First-principles data

Calculations on La2SbP (R-3m) with r2SCAN+rVV10 yield a solar energy absorption of an opaque layer of 64 %, a luminous transmittance of a 10 nm thick film of 48 %, a hyperbolic bandwidth of 0.00 eV and a mean interband ε″ (800–2500 nm) of 11.
With r2SCAN+rVV10, we obtain for In4Sb3P (Pmm2) a solar energy absorption of an opaque layer of 61 %, a luminous transmittance of a 10 nm thick film of 33 %, a hyperbolic bandwidth of 0.00 eV and a mean interband ε″ (800–2500 nm) of 2.6.